formula, symmetry, case, method, density-of-states mass of the holes in HSE06 [mₑ]
AgZn2InTe4, "I-4, tetragonal", carriers: holes, "HSE06 with spin-orbit coupling where it matters, at 300 K", 0.71